Simulation summary

We ran HSE on a neutral vacancy on the magnesium sublattice in MgYPd$_{5}$P$_{2}$ in P4/mmm, No. 123 (36-atom supercell) and found that its density of electronic states g(E) within roughly 0.4 eV on either side of the Fermi level is 0.194 states/eV per atom.

We ran r2SCAN+rVV10 shifted to the HSE06 gap on Rb$_{3}$Bi$_{2}$SbTe$_{6}$ in C2/m, No. 12 and found that its computed onset energy in excess of the band gap E$_{g}$ is 0.45 eV, its direct absorption onset at α = 10 μm⁻¹ is 2.03 eV, its absorption coefficient at 589 nm from direct transitions is 13 per μm and its theoretical maximum power conversion efficiency of a 0.5 μm thick solar cell from direct absorption is 19.7 %.

When SrLa$_{3}$Ni in Pm$\bar{3}$m, No. 221 is calculated with r²SCAN, the saturation magnetization is 0.036 T and the DOS spin polarization at E$_{F}$ is 14 %.

When amorphous Se$_{0.61}$As$_{0.39}$ is calculated with r2SCAN+rVV10 (remark: a learned potential made the glass; this method failed its lab check; its conductivities tend to be low), the thermal conductivity at 100 K from Allen-Feldman theory is 0.130 W m-1 K-1, the thermal conductivity at 150 K from Allen-Feldman theory is 0.139 W m-1 K-1, the thermal conductivity at 200 K from Allen-Feldman theory is 0.143 W m-1 K-1, the thermal conductivity at 250 K from Allen-Feldman theory is 0.146 W m-1 K-1, the thermal conductivity at 400 K from Allen-Feldman theory is 0.148 W m-1 K-1 and the thermal conductivity at 500 K from Allen-Feldman theory is 0.149 W m-1 K-1.

We ran r2SCAN+rVV10 on KBeMnTe$_{3}$ in Cmcm, No. 63 and found that its magnetization M is 0.67 μB/atom.

We ran r2SCAN+rVV10 on BiScS$_{3}$ in Pnma, No. 62 and found that its magnetization M is 0.00 μB/atom.

We ran GGA-PBEsol on Cs$_{2}$LiTlCl$_{6}$ in Fm$\bar{3}$m, No. 225 (biaxial ε$_{∥}$ = +0.5%, (001) plane) and found that its softest optical mode frequency at q = 0 (negative if unstable) is 37.28 cm-1, its ε$_{∞}$ (isotropic average) is 3.532 and its orientationally averaged refractive index in the long-wavelength limit is 1.879.

When SrLa3Zn4 in P4/mmm is calculated with r²SCAN, the E$_{form}$ is -0.28 eV atom⁻¹.

We ran r²SCAN on Ta$_{6}$NbW$_{5}$ in Immm, No. 71 and found that its principal component of the electric field gradient at the niobium site is 1.33 ×10²¹ V/m², its asymmetry parameter of the electric field gradient at Nb is 0.78, its magnitude of C$_{Q}$(Nb) is 10.3 MHz and its maximum niobium nuclear quadrupole resonance (NQR) frequency is 1.63 MHz.

We ran r²SCAN on Y3MgN in Pmmm and found that its light transmittance τ$_{v}$ of a 10 nm layer is 33 %, its width of the hyperbolic region is 0.00 eV and its mean imaginary part of the interband dielectric function from 800 to 2500 nm is 24.

When orthorhombic Ru$_{2}$Si$_{3}$ is calculated with HSE06+SOC, the S$_{undoped}$(600 K) is 571 μV/K and the S$_{undoped}$(900 K) is 387 μV/K.

When Ba$_{2}$Pd$_{5}$Cu$_{5}$ in Pmmm, No. 47 is calculated with r²SCAN, the real part of the dielectric function at 633 nm is -0.46 and the imaginary part of the dielectric function at 633 nm is 16.